{"formula": "tetragonal Mo₂NbCN₂", "sg": "I4mm", "xc": "SevenNet-l3i5 (machine-learned potential)", "remark": "doubtful: it relaxed to a cell whose proportions differ from the given one's by over 8%", "formation energy from the elements [eV atom⁻¹]": -0.43}
{"formula": "trigonal GdScWO₆", "sg": "P321", "xc": "r2SCAN+U", "formation energy from the elements [eV atom⁻¹]": -3.16}
{"formula": "tetragonal Zr₂Si", "sg": "I4/mcm", "xc": "vdW-DF-cx", "remark": "doubtful: it includes the strain energy of another functional's geometry", "formation energy from the elements [eV atom⁻¹]": -0.84, "lab value": "formation enthalpy = -50 kcal/mol, or -0.723 eV/atom (CuAl2 type, 298 K)"}
{"formula": "AgCrF3", "sg": "P-1", "xc": "r2SCAN+U", "formation energy from the elements [eV atom⁻¹]": -2.08}
{"formula": "orthorhombic La₂Ni₂I", "sg": "Cmcm", "xc": "r2SCAN+rVV10", "formation energy from the elements [eV atom⁻¹]": -0.78}
{"formula": "orthorhombic V₃RhH", "sg": "Ama2", "xc": "r2SCAN+rVV10", "formation energy from the elements [eV atom⁻¹]": -0.31}
{"formula": "cubic Zr₃TaC₄", "sg": "Pm-3m", "xc": "GGA-PBEsol", "formation energy from the elements [eV atom⁻¹]": -0.88}
{"formula": "La2GeHI", "sg": "R3m", "xc": "GGA-PBE", "formation energy from the elements [eV atom⁻¹]": -0.97}
{"formula": "monoclinic MgBrF", "sg": "Cm", "xc": "r2SCAN+rVV10", "formation energy from the elements [eV atom⁻¹]": -2.53}
{"formula": "rhombohedral Cs₂Nb₃ReO₁₂", "sg": "R3", "xc": "r²SCAN", "formation energy from the elements [eV atom⁻¹]": -2.58}
{"formula": "hexagonal Mg₂ZnN₂", "sg": "P6₃/mmc", "xc": "r2SCANh", "formation energy from the elements [eV atom⁻¹]": -0.66}
{"formula": "AuPbBi", "sg": "F-43m", "xc": "r²SCAN", "formation energy from the elements [eV atom⁻¹]": -0.04}
{"formula": "orthorhombic GeSe", "sg": "Pnma", "xc": "r2SCAN+D4", "formation energy from the elements [eV atom⁻¹]": -0.22}
{"formula": "tetragonal Li₄GeS₄", "sg": "I-4", "xc": "r²SCAN", "formation energy from the elements [eV atom⁻¹]": -1.17}
{"formula": "MnO2", "sg": "P21/c", "xc": "r²SCAN", "formation energy from the elements [eV atom⁻¹]": -1.99, "lab value": "MnO2 (Braunstein): formation enthalpy = -520 kJ/mol, or -1.8 eV/atom (298 K)"}
{"formula": "hexagonal Li₇MgB₇", "sg": "P-6m2", "xc": "r²SCAN", "formation energy from the elements [eV atom⁻¹]": -0.18}